DFT results

According to r2SCAN+rVV10, BiIr₂O₆ in P3̄1m, No. 162 (remark: not the ground state) has a total magnetic moment of 2.36 μB per formula unit.

At the HISS level, GaZnPdIr₂FeTi₂ in I2₁2₁2₁, No. 24 (remark: another spin order may be lower) shows a total magnetic moment of 1.86 μB per formula unit.

At the r2SCANh level, W₂Mg₃H₁₈ in P3̄, No. 147 shows a total magnetic moment of 0.00 μB per formula unit.

At the DFT-PBEsol level, SnBe₇Cd₂₄Se₃₂ in P4̄3m, No. 215 shows a total magnetic moment of 0.00 μB per formula unit.

According to DFT (r2SCAN), GaAuBaH₄ in P6₃mc, No. 186 has a total magnetic moment of 0.00 μB per formula unit.

At the r2SCANh level, BaZr(BO3)2 in R-3 shows a total magnetic moment of 0.00 μB per formula unit.

At the hybrid DFT (HSE06) level, YZnInO4 in R3m shows a total magnetic moment of 0.00 μB per formula unit.

At the r2SCAN+rVV10 level, TlVO3 in R-3 shows a total magnetic moment of 0.00 μB per formula unit.

According to r2SCAN+rVV10, GaSc₄Te in Pnma, No. 62 (remark: the magnetic order is undecided) has a total magnetic moment of 0.52 μB per formula unit.

According to r2SCAN+rVV10, InGeTe in R-3m has a total magnetic moment of 0.00 μB per formula unit.

At the DFT-PBEsol level, GaMn₅CrGe in Amm2, No. 38 (remark: doubtful; another spin order may be lower) shows a total magnetic moment of 6.23 μB per formula unit.

According to hybrid DFT (HSE06), BiDyNdO₄Cl in P4mm, No. 99 (remark: 4f moments left out) has a total magnetic moment of 0.00 μB per formula unit.